First-principles data

Task: estimate the r²SCAN+U result for antifluorite K2O (space group Fm-3m).
Answer: volume of the conventional unit cell 257.8 Å³ and number of atoms in the cell 12